Calculated properties

## fcc La [Fm-3m], -1% biaxial strain in the (001) plane
DFT (PBEsol) results
volumetric mass density: 7.022 g/cm3
average nearest-neighbor distance: 3.575 angstrom
shortest La–X distance (X in the first shell): 3.575 angstrom
maximum distance from La to its first-shell neighbors: 3.605 angstrom
out-of-plane strain ε⊥ for the (001) orientation: 0.622 %
measured: unstrained La (β (cubic), Fm-3m): density = 6.17 g/cm³

## AlGaMg [No. 141]
r2SCAN meta-GGA results
volumetric mass density: 3.76 g/cm3
signed distance to the hull of all other phases (positive above): 78 meV/atom
cohesive energy (E_coh): 2.75 eV per atom
N(EF): 0.38 per eV per atom

## CNZr₂ [No. 166]
r2SCAN meta-GGA results
volumetric mass density: 6.88 g/cm3
cohesive energy (E_coh): 7.47 eV per atom
N(EF): 0.25 per eV per atom

## C₂LaRu [No. 38]
r2SCAN meta-GGA results
volumetric mass density: 7.20 g/cm3
cohesive energy (E_coh): 6.61 eV per atom
N(EF): 0.36 per eV per atom

## GdHg₂NaO₄ [No. 15]
r2SCAN meta-GGA results
volumetric mass density: 8.05 g/cm3
signed distance to the hull of all other phases (positive above): -16 meV/atom
cohesive energy (E_coh): 3.90 eV per atom

## Al6P5N [P31m]
DFT (PBEsol) results
volumetric mass density: 2.500 g/cm3
average nearest-neighbor distance: 2.172 angstrom
lattice parameter along the a axis: 6.453 angstrom
lattice constant c: 6.093 angstrom
average distance between N and its 4 nearest neighbours: 1.947 angstrom
average distance between P and its 4 nearest neighbours: 2.363 angstrom

## PbS₆W₂Zr [No. 176]
r2SCAN meta-GGA results
volumetric mass density: 6.53 g/cm3
cohesive energy (E_coh): 5.24 eV per atom

## LaRbS₂ [No. 164]
r2SCAN meta-GGA results
volumetric mass density: 3.83 g/cm3
signed distance to the hull of all other phases (positive above): 53 meV/atom
cohesive energy (E_coh): 4.78 eV per atom